Calculated properties

With r2SCAN+U and HSE06, we obtain for AgVO(AsO4) [C2/c] (remark: has imaginary modes) an electronic permittivity of 4.97, a refractive index of 2.23, a birefringence of 0.476, a reflectance below the gap of 0.145, an electronic polarisability of 13.0 Å³ per formula unit and a highest polar longitudinal frequency of 916 cm-1. With r2SCAN+U and HSE06, we obtain for LaMoO4 [Cmcm] an electronic permittivity of 4.19, an ionic permittivity of 12.9, a refractive index of 2.05, a birefringence of 0.189, a reflectance below the gap of 0.118 and an electronic polarisability of 11.3 Å³ per formula unit. With HSE, we obtain for Ba2SiSe4 [P21/m] an electronic permittivity of 5.07, a refractive index of 2.25, a birefringence of 0.045, a reflectance below the gap of 0.148 and an electronic polarisability of 28.9 Å³ per formula unit. Calculations on Ba2CuF6 (barium copper fluoride) [I4/mmm] with HSE yield an electronic permittivity of 2.50, a refractive index of 1.58, a birefringence of 0.003, a reflectance below the gap of 0.051 and an electronic polarisability of 10.7 Å³ per formula unit. With r2SCAN+U and HSE06, we obtain for BaCo2(AsO4)2 (barium cobalt arsenate) [R-3] an electronic permittivity of 3.32, an ionic permittivity of 7.36, a refractive index of 1.82, a birefringence of 0.051, a reflectance below the gap of 0.085 and an electronic polarisability of 17.8 Å³ per formula unit. With r²SCAN, we obtain for ZnAl4As4Se [R3m] an electronic permittivity of 7.87, an ionic permittivity of 2.30, a refractive index of 2.81, a birefringence of 0.018, a reflectance below the gap of 0.225 and an electronic polarisability of 38.0 Å³ per formula unit. Calculations on ScVO4 (scandium orthovanadate) [P2/c] with r²SCAN yield an electronic permittivity of 6.02, an ionic permittivity of 55.1, a refractive index of 2.45, a birefringence of 0.207, a reflectance below the gap of 0.177 and an electronic polarisability of 9.15 Å³ per formula unit. With r2SCAN and r2SCAN+rVV10, we obtain for Cd3Te2Se [Cc] an electronic permittivity of 7.24, an ionic permittivity of 3.18, a refractive index of 2.69, a birefringence of 0.007, a reflectance below the gap of 0.210 and an electronic polarisability of 31.3 Å³ per formula unit.